Calculated properties

Within r2SCAN, orthorhombic ordered YAlGe0.5Si0.5 in Amm2 is found to have a modulus of rigidity (G) of 65.2 GPa, a modulus of elasticity of 158 GPa, a transverse contraction ratio of 0.21, a density ρ of 4.62 g/cm³, an inverse volume compressibility of 90.6 GPa and a universal anisotropy index A^U of 0.25.

Within r2SCAN, orthorhombic Ti3Co5 in Cmmm is found to have a modulus of rigidity (G) of 81 GPa and a modulus of elasticity of 210 GPa.

Within r2SCAN+rVV10, SbTe2 in C2/m is found to have a modulus of rigidity (G) of 9 GPa and a modulus of elasticity of 25 GPa.

Within r2SCAN+U+rVV10, rhombohedral NiS2O6 in R3 is found to have a modulus of rigidity (G) of 18.4 GPa, a modulus of elasticity of 45.4 GPa, a transverse contraction ratio of 0.23, a density ρ of 3.23 g/cm³, an inverse volume compressibility of 25.2 GPa and a universal anisotropy index A^U of 5.4.